First-principles data

Ti3In5 [Cmmm] by r²SCAN -> net spin moment 0.00 Bohr magnetons per atom
rock-salt CsH [Fm-3m] by r²SCAN -> theoretical density 3.43 g cm⁻³, signed distance to the hull of all other phases (positive above) -70 meV per atom, atomisation energy per atom 1.77 eV per atom [observed: density = 3.41 g/cm³ (cubic), cohesive energy = 82.7 kcal/mol (298 K)]
Zn(H2PO2)2 [Pmma] by r²SCAN -> volume per atom 11.6 Å³ per atom
ScP3O8F2 [P1] by r²SCAN -> theoretical density 2.14 g cm⁻³, atomisation energy per atom 5.53 eV per atom
hcp Lu, under 0.5 GPa pressure by LAK -> density of states within about 0.2 eV of the Fermi energy 1.514 states/eV per atom, mean magnitude of the group velocity on the Fermi surface 3.341 10⁵ m/s
ReAlSi [P4/nmm] by r²SCAN -> calculated direct gap Eg^dir 1.31 eV
Na2TiAs2 [Ibam] by r²SCAN, of the electrons alone, at long wavelengths -> birefringence 1.513, refr. index 3.007
HfZrBI2 [P3m1], wavelength: 633, thickness: 10 by r²SCAN, for the best-conducting or the mean polarisation -> lowest plasmon energy for the most conductive or the average polarisation 0.97 eV, photon energy at which the interband ε2 reaches 1 for the best-conducting or the mean polarization 0.93 eV
Ca3Ni4As4 [P-6m2] by r²SCAN -> planar-surface αs 45 %, plasmonic quality factor −ε1/ε2 at 633 nm 0.72, 633 nm reflectivity 55 %, visible light transmittance of a film 10 nm thick 58 %, difference in %R between polarizations (λ = 633 nm) 48 points, average interband ε2 from 800 to 2500 nm 15.1
Cs3TaS4 [I-43m] by HSE -> calculated direct gap Eg^dir 3.68 eV
Ba2NbO2F5 [Cc] by G₀W₀@r²SCAN -> minimum direct band gap Eg (G0W0 on r2SCAN) 6.49 eV, smallest vertical gap minus band gap by single-shot GW on r2SCAN orbitals 0.05 eV
ilmenite MgTiO3, under 10 GPa pressure by GW (G₀W₀@PBE) -> calculated band gap 5.80 eV [observed: MgTiO3 (R-3) at ambient pressure: band gap = 3.7 eV (298 K)]
SrF2 [P-62m] by r²SCAN -> static dielectric constant ε0 10.0 [observed: SrF2 (fluorite, Fm-3m): static permittivity = 6.4647 (298 K)]
CaMoO3 [Pnma], double counting: following, kelvin: 600 by PBEsol+DMFT at 600 K, paramagnetic -> paramagnetic DMFT band gap 0.0 eV, effective mass enhancement from dynamical mean-field theory 2.1, DMFT Sommerfeld coefficient per mole of formula units 15.5 mJ/(mol K²), largest long-lived local moment along one axis in paramagnetic DMFT 1.0 μB, largest instantaneous local magnetic moment along one axis from DMFT 1.91 μB
BaWO4 [P3_121] by GGA-PBE -> volume per atom 19.4 Å³ per atom
LaIn3 [Pm-3m] by PET-OMAD-S (machine-learned potential) -> volume per atom 26.0 Å³ per atom